First-principles data

monoclinic ZnLi2B2O5 (space group P2_1, #4) / r²SCAN / unit cell volume (20 atoms) 159.4 Å³ / volume per atom 7.970 Å³